## Np₃Rb₄ScTe₈ [R-3m, no. 166]
r2SCAN+rVV10 results
saturation magnetization: 0.23 T

## K2BaOsO4 [I-4m2]
r2SCAN meta-GGA results
saturation magnetization: 0.17 T

## AsBa₆S₄ [Cmcm, no. 63]
r2SCAN+rVV10 results
saturation magnetization: 0.028 T
degree of spin polarisation at the Fermi energy: 37 %

## La8Bi5As [I-4]
r2SCAN+rVV10 results
saturation magnetization: 0.098 T
degree of spin polarisation at the Fermi energy: -24 %

## Ca₆InPt₂ [Immm, no. 71]
r2SCAN meta-GGA results
saturation magnetization: 0.029 T
degree of spin polarisation at the Fermi energy: -16 %

## Mn5Sb4 [I4/m]
r2SCAN meta-GGA results
saturation magnetization: 0.64 T
degree of spin polarisation at the Fermi energy: 62 %

## AmSbSc [P4/nmm, no. 129]
r2SCAN+rVV10 results
saturation magnetization: 1.27 T
degree of spin polarisation at the Fermi energy: 68 %

## Fe3Al [P63/mmc]
r2SCAN meta-GGA results
saturation magnetization: 1.74 T
degree of spin polarisation at the Fermi energy: -23 %
experiment: Fe3Al (phase not stated): saturation magnetisation = 1.4 T (13 wt% Al)

## Ag₅Cl₁₂Pt [P-1, no. 2]
r2SCAN+rVV10 results
saturation magnetization: 0.085 T

## La2CuPdO6 [P21/c]
r2SCAN meta-GGA results
saturation magnetization: 0.095 T
degree of spin polarisation at the Fermi energy: -100 %

## AgCl₆Li₂Pu [R3, no. 146]
r2SCAN+U results
saturation magnetization: 0.25 T

## KCoTc2O8 [P-3]
r2SCAN+U results
saturation magnetization: 0.12 T
degree of spin polarisation at the Fermi energy: -100 %